CuPt₄Ti (space group F-43m, #216) by r2SCAN meta-GGA → cell volume (Z = 4) 389.2 Å³
SiI₄ (space group P-43m, #215) by r2SCAN+D3(BJ) (remark: doubtful) → cell volume 226.7 Å³, number of formula units Z 1
BiCsO₃ (space group Pm-3m, #221) by DFT (PBEsol) → cell volume (Z = 1) 81.87 Å³, volume per atom 16.37 Å³
GaOSe (space group P2₁, #4) by r2SCAN+rVV10 → cell volume (12 atoms) 249.1 Å³